Calculated properties

1. C14H16CuN6S2 [Cmc21]: r²SCAN+rVV10 Bader partial charge averaged over Cu sites 1.15 e, Bader partial charge averaged over C sites 0.34 e, Bader partial charge averaged over N sites -1.35 e, Bader partial charge averaged over H sites 0.11 e, Bader partial charge averaged over S sites 0.19 e
2. Sc₅SbSe₄ [R3̄m]: r²SCAN+rVV10, from the optical spectrum plasma frequency ωp of the free electrons 4.27 eV
3. tantalum diselenide [P6₃mc]: r²SCAN+rVV10 PDOS(EF) of tantalum 5d orbitals per eV per atom of Ta 1.19, PDOS(EF) of selenium 4p orbitals per eV per atom of Se 0.20
4. Mg₂Rh₅SnB₂ [P4/mbm]: r²SCAN volume-normalised absorption cross-section of a small spherical particle in water over 400–700 nm 16 μm²/μm³, volume-normalised absorption cross-section of a small spherical particle in water over 700–1350 nm 6.1 μm²/μm³
5. Pnma LaInO3(110) on Pbcm CaNb2O4(010): r²SCAN+rVV10 with HSE06 band edges valence band offset of LaInO₃ with respect to CaNb₂O₄ -2.75 eV, conduction band offset of LaInO₃ with respect to CaNb₂O₄ -0.49 eV
6. CrRu₅Si₄ [P4/mmm]: MS0 (remark: not the ground state) N(E) within ~0.2 eV of EF 0.192 states/eV per atom, highest spin magnetic moment among all atomic sites 2.500 μB
7. Sb₂Ga₂SSe₅ [P3̄m1]: HSE12s calculated energy band gap 0.0 eV
8. La₃B₂N₅ [P2₁/c], neutral B vacancy, site 4e at 0.44 0.14 0.53, B-rich: r²SCAN unrelaxed E_form 7.28 eV, ΔM_tot 1 μB
9. C₅H₆N₃NaO₇ [P2₁/m]: r²SCAN+rVV10 O–H nearest-neighbor distance 0.97 Å, C–H nearest-neighbor distance 1.08 Å, O–N nearest-neighbor distance 1.23 Å, C–O nearest-neighbor distance 1.24 Å, C–N nearest-neighbor distance 1.34 Å, dNN(C–C) 1.39 Å
10. Tl₂Ba₂AgO₆ [C2/m]: r²SCAN CIELAB lightness L* 45, CIELAB a* (+ red, − green) -1, b* -7, CIE 1976 a,b chroma 7
11. Sr₂YGaCr₂O₇ [Ima2]: r²SCAN+U shear modulus 68.0 GPa, Young's modulus E 169 GPa, lateral contraction ratio ν 0.25, calculated density 5.28 g/cm³, B 108 GPa, universal anisotropic index 0.31
12. Ru7Cu [Fm-3m]: GGA-PBEsol longitudinal acoustic velocity (polycrystalline average) 6.640 km s⁻¹, isotropic aggregate VS 3.686 km s⁻¹, θD from elastic constants 517.1 K